| Formula | Space group | Functional | Total spin moment [μB per formula unit] |
|---|---|---|---|
| tetragonal Tl4FeF6 | P4/mnc, no. 128 | r²SCAN+U | 0.00 |